First-principles data

Task: estimate the r2SCAN result for Ta2WMoP4 (space group P-6m2, #187).
Answer: unit cell volume 120.7 Å³ and number of formula units Z 1

Task: estimate the r²SCAN+U result for FeAsO4 (space group I-4).
Answer: unit cell volume 213.5 Å³ and number of atoms in the cell 12

Q: What does HSEsol give for ScPdCu<sub>2</sub>Ni<sub>2</sub> (space group #44)?
A: The unit cell volume (12 atoms) is 152.7 Å³.

Q: What does r²SCAN+rVV10 give for OsRe<sub>2</sub>I<sub>9</sub> (space group #11)?
A: The unit cell volume is 869.3 Å³ and the number of formula units Z is 2.

Q: What does r2SCAN give for Li<sub>2</sub>Ti<sub>3</sub>Pd<sub>2</sub>AuIn<sub>2</sub>Al (space group #119)?
A: The unit cell volume is 366.3 Å³ and the number of atoms in the cell is 22.

Task: estimate the MACE-MPA-0 (machine-learned potential) result for AuPZr2O6 (space group P4/mmm, #123).
Answer: unit cell volume (10 atoms) 136.7 Å³ and volume per atom 13.67 Å³

Task: estimate the r2SCAN result for CsCl-type MgAu.
Answer: unit cell volume 34.86 Å³, number of atoms in the cell 2 and volume per atom 17.43 Å³

Task: estimate the PBEsol result for Al6P4AsSb (space group P3m1).
Answer: unit cell volume 265.7 Å³, number of atoms in the cell 12 and volume per atom 22.14 Å³

Task: estimate the PBEsol result for LaNiSn (space group P4/nmm).
Answer: unit cell volume 132.3 Å³ and number of atoms in the cell 6

Q: What does r2SCAN give for Na<sub>2</sub>MoPdAs<sub>2</sub> (space group #115)?
A: The unit cell volume is 120.3 Å³, the number of formula units Z is 1 and the volume per atom is 20.05 Å³.

Task: estimate the r2SCAN result for Ba<sub>2</sub>RuO<sub>3</sub>(BO<sub>3</sub>) (space group #166).
Answer: unit cell volume (hexagonal axes, Z = 6) 811.8 Å³

Q: What does rev-vdW-DF2 give for Cs2PdSe8 (space group I41/acd)?
A: The unit cell volume (Z = 8) is 2892 Å³.

Task: estimate the r²SCAN+rVV10 result for Pb2Au4SeS3 (space group C2).
Answer: unit cell volume 973.6 Å³ and number of formula units Z 4

Q: What does SOGGA give for CdZn<sub>2</sub>P<sub>2</sub> (space group #12)?
A: The unit cell volume (10 atoms) is 174.7 Å³.

Task: estimate the r2SCAN result for Ca<sub>2</sub>Rh<sub>4</sub>ZnAs<sub>3</sub> (space group #115).
Answer: unit cell volume (Z = 1) 175.7 Å³

Task: estimate the r²SCAN+rVV10 result for Ag<sub>12</sub>Zn<sub>12</sub>In<sub>11</sub>IrSe<sub>36</sub> (space group #1).
Answer: unit cell volume (Z = 1) 1838 Å³